Calculated properties

fluorite-type FeSi₂
functional: MS-PBEl
unit cell volume: 153.6 Å³
number of formula units Z: 4

Mn₂FeTe₃ (#167)
functional: GGA-PBEsol
remark: doubtful
unit cell volume (hexagonal axes, 36 atoms): 683.3 Å³
volume per atom: 18.98 Å³

chalcopyrite BeSiAs₂
functional: r²SCAN
cell volume: 303.4 Å³
number of formula units Z: 4

wurtzite InSb (P63mc)
functional: SCAN
cell volume: 138.6 Å³
number of atoms in the cell: 4

Ag₃NSeO₃ (#161)
functional: r2SCAN+rVV10
volume of the conventional unit cell (hexagonal axes): 697.4 Å³
number of atoms in the cell: 48

CaGa₄O₇ (#15)
functional: GFN1-xTB (tight binding)
unit-cell volume (Z = 4): 636.3 Å³
volume per atom: 13.26 Å³

Rb₂PtC₂ (#164)
functional: GGA-PBE
cell volume: 136.0 Å³
number of formula units Z: 1

AgAuO3 (Cc)
functional: GGA-PBEsol
cell volume V: 255.1 Å³
number of formula units Z: 4
volume per atom: 12.75 Å³

LiMg₃ScO₅ (#160)
functional: r²SCAN
unit cell volume (hexagonal axes, 30 atoms): 298.8 Å³

luzonite Ga₃AlAs₄
functional: SevenNet-0+D3(BJ) (machine-learned potential)
conventional cell volume (8 atoms): 182.9 Å³

Zn₃Be₂Te₅ (#44)
functional: HSE
conventional cell volume: 524.4 Å³
number of atoms in the cell: 20
volume per atom: 26.22 Å³

K₃Zn₂O₄ (#15)
functional: r²SCAN
unit-cell volume (36 atoms): 580.0 Å³

Na₄Mn₃ZnF₁₂ (#229)
functional: PBE+U
unit-cell volume: 578.0 Å³
number of atoms in the cell: 40

Na₂PdCl₆ (#14)
functional: r²SCAN
unit cell volume (18 atoms): 416.3 Å³

CdMnTe₂ (#25)
functional: r²SCAN
remark: not the ground state
unit cell volume (12 atoms): 403.9 Å³
volume per atom: 33.66 Å³

TiVO₄ (#26)
functional: LDA
volume of the conventional unit cell (Z = 2): 182.0 Å³